r2SCAN+U and HSE06 gives TiV7O12 (P1) (remark: signs depend on the cell's orientation) an e21 component of the piezoelectric stress tensor of -0.53 C/m², an e22 component of the piezoelectric stress tensor of -0.64 C/m², an e23 component of the piezoelectric stress tensor of -0.05 C/m², an e24 component of the piezoelectric stress tensor of -0.05 C/m², an e25 component of the piezoelectric stress tensor of 1.06 C/m² and an e26 component of the piezoelectric stress tensor of 0.59 C/m².